Within r²SCAN, c-silicon is found to have a unit cell volume (8 atoms) of 161.0 Å³.

Within PET-OMat-S (machine-learned potential), Zr3Cd (space group Pm-3m) is found to have a unit cell volume (4 atoms) of 88.48 Å³.

hexagonal Ce7Ni3 (space group No. 186) was studied in r²SCAN, where its conventional cell volume (20 atoms) equals 493.2 Å³.

Within r2SCAN+rVV10, Ba3NbN3 (space group P63/m) is found to have a unit cell volume of 339.4 Å³ and a number of formula units Z of 2.

MnRuNiAl (space group F-43m) was studied in HSE, where its cell volume V (16 atoms) equals 207.5 Å³.

Within HSE, tetragonal Rh2HgZnIn4 (space group No. 84) is found to have a unit cell volume of 343.0 Å³, a number of formula units Z of 2 and a volume per atom of 21.44 Å³.

Within HSE06+D3, LiAlC (space group P63mc) is found to have a cell volume V of 55.62 Å³, a number of formula units Z of 2 and a volume per atom of 9.270 Å³.

Within r²SCAN, monoclinic AgHgPS4 (space group No. 7) is found to have a unit cell volume (14 atoms) of 312.6 Å³ and a volume per atom of 22.33 Å³.

Within OFR2, orthorhombic WPd2 (space group No. 71) is found to have a cell volume of 87.93 Å³ and a number of atoms in the cell of 6.

cubic AlTe (aluminum monotelluride) (space group No. 225) was studied in r²SCAN, where its cell volume V (Z = 4) equals 199.4 Å³.

Within rev-vdW-DF2, trigonal IrTeBr (space group No. 156) is found to have a cell volume (3 atoms) of 76.31 Å³.

cubic Co3Fe (space group No. 221) was studied in EAM (force field), where its conventional cell volume (Z = 1) equals 45.07 Å³ and its volume per atom equals 11.27 Å³.

cubic Cd4SeS3 (space group No. 215) was studied in GGA-PBE, where its unit-cell volume equals 216.2 Å³ and its number of atoms in the cell equals 8.

Within PET-OMat-S (machine-learned potential), orthorhombic CrWN2 (space group No. 44) is found to have a cell volume V (8 atoms) of 74.86 Å³ and a volume per atom of 9.357 Å³.

hexagonal Mg2LaCuP3 (space group No. 194) was studied in r²SCAN, where its unit cell volume equals 311.0 Å³, its number of formula units Z equals 2 and its volume per atom equals 22.21 Å³.

tetragonal Ta2MoNi (space group No. 123) was studied in r²SCAN, where its volume of the conventional unit cell equals 62.01 Å³ and its number of atoms in the cell equals 4.

tetragonal BaRu2GeAs (space group No. 107) was studied in HSE, where its cell volume equals 207.9 Å³ and its number of atoms in the cell equals 10.

triclinic Ag2InGaSSe3 (space group No. 1) was studied in PET-OMAD-S (machine-learned potential), where its unit cell volume (8 atoms) equals 198.7 Å³.

Within rVV10, CdI2-type titanium dichloride is found to have a volume of the conventional unit cell of 62.88 Å³ and a number of atoms in the cell of 3.

orthorhombic Rb2NaVS4 (space group No. 70) was studied in r2SCAN+rVV10, where its cell volume equals 1905 Å³ and its number of formula units Z equals 8.

hexagonal La5Cu19P12 (space group No. 189) was studied in r²SCAN, where its conventional cell volume (Z = 1) equals 555.8 Å³.

Within r²SCAN, tetragonal KPt4Si4 (space group No. 97) is found to have a unit-cell volume (Z = 2) of 330.5 Å³ and a volume per atom of 18.36 Å³.

Within GFN1-xTB (tight binding), tetragonal GeC3 (space group No. 115) is found to have a unit cell volume (Z = 1) of 34.49 Å³.

orthorhombic RbCdScSe3 (space group No. 63) was studied in r2SCAN+rVV10, where its unit-cell volume equals 664.1 Å³ and its number of atoms in the cell equals 24.

orthorhombic W3TeS5 (space group No. 36) was studied in r2SCAN+rVV10, where its cell volume equals 704.2 Å³, its number of formula units Z equals 4 and its volume per atom equals 19.56 Å³.

Pt5Sn (space group P-62m) was studied in GGA-PBEsol, where its unit cell volume (Z = 1) equals 94.54 Å³.

rock-salt zirconium nitride (space group No. 225) was studied in GGA-PBEsol, where its unit-cell volume equals 93.82 Å³ and its number of atoms in the cell equals 8.

rhombohedral NiMoF6 (space group No. 148) was studied in r²SCAN, where its cell volume (hexagonal axes, Z = 3) equals 302.1 Å³.

orthorhombic Y3AuO (space group No. 63) was studied in r²SCAN, where its unit cell volume (20 atoms) equals 425.0 Å³.

Within r2SCAN+rVV10, monoclinic C14H12BrNO2 (space group No. 7) is found to have a unit cell volume of 591.0 Å³ and a number of atoms in the cell of 60.

Within SevenNet-l3i5 (machine-learned potential), rhombohedral Pb4ZnS4Se (space group No. 160) is found to have a unit cell volume (hexagonal axes, Z = 3) of 787.1 Å³.

orthorhombic LiSnBr3 (space group No. 36) was studied in vdW-DF2, where its cell volume V equals 685.5 Å³, its number of atoms in the cell equals 20 and its volume per atom equals 34.27 Å³.